Calculated properties

Compound; Space group; Case; Theory; Work function Φ [eV]
Magnéli phase V7O13(001); -; top layer O, then O and 2 V; r²SCAN; 4.79
CaNi3Zn2(110); Cmmm; spin polarisation off; r²SCAN; 3.02
Fe3Co2; P4/mmm; (110) surface, 7.9 Å film; HSE06; 4.80
Mg13Co(001); C2/m; top layer Mg, then Mg and 2 Mg; r²SCAN; 3.45